Calculated properties

Compound; Space group; Theory; Result
kilchoanite (Ca3Si2O7); -; DFT (r2SCAN); incompressibility 92 GPa
In4P2BiSb; Pm, No. 6; DFT (PBEsol); calculated bandgap energy 0.00 eV